{"compound": "WNi5Al4", "space_group": "P4/mmm", "method": "r²SCAN", "lattice parameter a [angstrom]": 2.796, "lattice parameter c [angstrom]": 15.29, "crystallographic density D_x [g/cc]": 8.128, "⟨d_NN⟩ [angstrom]": 2.482, "minimum first-shell distance around W [angstrom]": 2.635, "largest W–ligand distance in the first coordination shell [angstrom]": 2.796}